Computed values

Ga$_7$P$_6$Sb (space group R3m, no. 160); DFT (PBEsol); lowest optical phonon at the zone centre (negative if imaginary): 34.86 cm⁻¹
V4AuInC2 (space group P-6m2); r2SCAN meta-GGA; field gradient Vzz (In): -20.7 ×10²¹ V/m²; field gradient's asymmetry (In): 0.00; quadrupole coupling size (In): 386 MHz; highest NQR line (In): 64.3 MHz; field gradient's asymmetry (C): 0.00
Zn$_2$Si (space group Fm$\bar{3}$m, no. 225), under biaxial strain of +2% in the (001) plane, other dimensions fixed; DFT-LDA; calculated band gap: 0.00 eV
SrHfV$_2$O$_8$ (space group C2/m, no. 12), hole carriers; r2SCAN+SOC; Seebeck coefficient at 900 K (doping 1e+18 per cm³): 788 μV/K; Seebeck coefficient at 900 K (doping 1e+19 per cm³): 590 μV/K; Seebeck coefficient at 900 K (doping 1e+20 per cm³): 392 μV/K; Seebeck coefficient at 900 K (doping 1e+21 per cm³): 201 μV/K
C11H12O7S (space group P21/m); r2SCAN+rVV10 shifted to the HSE06 gap; refractive index at long wavelengths: 1.71; electronic permittivity: 2.94; refractive index at 589 nm: 1.75; birefringence at long wavelengths: 0.326; birefringence at 589 nm: 0.363; Abbe number: 27
LaNiAl$_4$ (space group Pmma, no. 51); r2SCAN meta-GGA; absorption of a small sphere in water (400 to 700 nm): 12 μm²/μm³; absorption of a small sphere in water (700 to 1350 nm): 3.9 μm²/μm³
Ag2CuAsO4 (space group P1), holes; r2SCAN+SOC (remark: The undoped crystal's own electrons and holes change the coefficient by 10 μV/K or more up to 10¹⁸ per cm³ at 300 K, up to 10²⁰ at 600 K and up to 10²¹ at 900 K, and the second set's often at heavier doping and lower temperature too. Those values, of which some even have their sign reversed, hang on the gap, and on giving electrons and holes the same relaxation time. r2SCAN usually makes a gap too narrow. HSE06 gives these bands a gap of 1.07 eV); Seebeck coefficient at 600 K (doping 1e+18 per cm³): -209 μV/K; Seebeck coefficient at 600 K (doping 1e+19 per cm³): -132 μV/K; Seebeck coefficient at 600 K (doping 1e+20 per cm³): 295 μV/K; Seebeck coefficient at 600 K (doping 1e+21 per cm³): 182 μV/K
TiICl$_2$ (space group P$\bar{1}$, no. 2); r2SCAN+U+rVV10; energy above hull: 9 meV/atom; density: 3.47 g/cm³; formation energy with spin-orbit coupling: -1.563 eV/atom
PuMnGe (space group P63/mmc); r2SCAN meta-GGA; plasma frequency: 2.77 eV; rms Fermi velocity: 1.82 ×10⁵ m/s; resistivity times mean free path: 22.4 ×10⁻¹⁶ Ω m²; lowest plasma frequency: 1.71 eV; highest plasma frequency: 4.15 eV; resistivity times mean free path along best axis: 11.7 ×10⁻¹⁶ Ω m²
triclinic silver dimolybdate; r2SCAN+SOC; valence spin splitting: 0.00 meV; valence spin splitting coefficient α: 0.00 eV Å; conduction spin splitting: 0.00 meV; conduction spin splitting coefficient α: 0.00 eV Å
NiRhB (010) (space group Pnma, no. 62), spin-restricted; r2SCAN meta-GGA; work function: 4.94 eV
Ba$_2$AgAl$_3$ (space group Cm, no. 8); r2SCAN meta-GGA; formation energy: -0.25 eV per atom
ordered CdS$_{0.8}$Se$_{0.2}$ (space group R3m, no. 160), under 8 GPa; PET-OMat-S (machine-learned potential); lowest optical phonon at the zone centre (negative if imaginary): 17.95 cm⁻¹
ordered In$_{0.2}$Sc$_{0.8}$N (space group I4/m, no. 87); PBE0; calculated smallest direct gap: 3.225 eV
ordered Y$_3$PTe$_{0.5}$S$_{1.5}$ (space group C2/m, no. 12); r2SCAN meta-GGA; reflectance (450 nm): 17 %; reflectance (550 nm): 12 %; reflectance (633 nm): 37 %; reflectance (650 nm): 43 %
Ag$_3$Te$_2$ (space group P$\bar{4}$2$_1$m, no. 113); r2SCAN+rVV10; absorption of a small sphere in water (400 to 700 nm): 8.8 μm²/μm³; absorption of a small sphere in water (700 to 1350 nm): 14 μm²/μm³